Calculated properties

monoclinic Sm$_{2}$NBr$_{2}$Cl (space group C2/m) by r2SCAN+rVV10 (remark: 4f levels left out) -> energy above hull (E$_{hull}$) 8 meV/atom, crystal density 5.70 g/cm³
triclinic thallium dichromate (space group P$\bar{1}$) by r2SCAN -> energy above hull (E$_{hull}$) 0.0 meV/atom, crystal binding energy relative to isolated atoms 4.45 eV per atom, crystal density 5.62 g/cm³, E$_{form}$ (SOC) -1.594 eV per atom [measured: density 5.5 g/cm³]
AcH2I (space group P-3m1) by r2SCAN+rVV10 -> energy above hull (E$_{hull}$) 0.0 meV/atom, crystal binding energy relative to isolated atoms 3.61 eV per atom, crystal density 6.43 g/cm³, E$_{form}$ (SOC) -1.116 eV per atom
monoclinic Pd$_{2}$VTe$_{6}$ (space group C2/m) by r2SCAN+rVV10 -> energy above hull (E$_{hull}$) 63 meV/atom, crystal binding energy relative to isolated atoms 3.56 eV per atom, crystal density 7.45 g/cm³, E$_{form}$ (SOC) -0.352 eV per atom
rhombohedral CuSiO$_{3}$·H$_{2}$O (space group R$\bar{3}$) by r2SCAN+U -> energy above hull (E$_{hull}$) 7 meV/atom, crystal density 3.30 g/cm³ [measured: density 3.3 g/cm³ (dioptase, specific gravity)]
CaLaAsS (space group R3m) by r2SCAN+rVV10 -> energy above hull (E$_{hull}$) 94 meV/atom, crystal binding energy relative to isolated atoms 5.21 eV per atom, crystal density 4.47 g/cm³
trigonal CsBaCrH$_{6}$ (space group P3m1) by r2SCAN -> energy above hull (E$_{hull}$) 33 meV/atom, crystal binding energy relative to isolated atoms 2.60 eV per atom, crystal density 3.77 g/cm³
cubic Cs$_{2}$LiCmAt$_{6}$ (space group Fm$\bar{3}$m) by r2SCAN+rVV10 -> energy above hull (E$_{hull}$) 13 meV/atom, crystal density 6.39 g/cm³, total moment μ$_{tot}$ 0.00 μB per formula unit, E$_{form}$ (SOC) -1.256 eV per atom
triclinic C$_{16}$H$_{17}$BrClNO$_{2}$ (space group P$\bar{1}$) by r2SCAN+rVV10 -> energy above hull (E$_{hull}$) 220 meV/atom, crystal binding energy relative to isolated atoms 4.80 eV per atom, crystal density 1.62 g/cm³
trigonal SnTaNbO$_{6}$ (space group P$\bar{3}$1c) by r2SCAN -> energy above hull (E$_{hull}$) 96 meV/atom, crystal binding energy relative to isolated atoms 6.42 eV per atom, crystal density 6.44 g/cm³, E$_{form}$ (SOC) -2.564 eV per atom
triclinic C$_{8}$H$_{8}$Cu$_{3}$Na$_{2}$O$_{16}$ (space group P$\bar{1}$) by r2SCAN+U+rVV10 -> energy above hull (E$_{hull}$) 152 meV/atom, crystal density 2.41 g/cm³
Ra2NdCu2NbO8 (space group No. 123) by r2SCAN (remark: 4f levels left out) -> energy above hull (E$_{hull}$) 3 meV/atom, crystal density 8.03 g/cm³, net moment of the non-4f electrons 0.00 μB per formula unit, E$_{form}$ (SOC) -2.521 eV per atom
HgNiGe2O6 (space group C2/c) by r2SCAN+U -> energy above hull (E$_{hull}$) 30 meV/atom, crystal density 6.79 g/cm³, E$_{form}$ (SOC) -1.480 eV per atom
Li2US4 (space group Imma) by r2SCAN -> energy above hull (E$_{hull}$) 112 meV/atom, crystal binding energy relative to isolated atoms 4.29 eV per atom, crystal density 4.17 g/cm³, E$_{form}$ (SOC) -1.397 eV per atom
cubic Sr$_{2}$ScAsO$_{6}$ (space group Fm$\bar{3}$m) by r2SCAN -> energy above hull (E$_{hull}$) 28 meV/atom, crystal binding energy relative to isolated atoms 5.64 eV per atom, crystal density 5.45 g/cm³
trigonal Nb$_{3}$SBr$_{4}$Cl$_{3}$ (space group P3m1) by r2SCAN+rVV10 -> energy above hull (E$_{hull}$) 0.0 meV/atom, crystal binding energy relative to isolated atoms 4.43 eV per atom, crystal density 4.64 g/cm³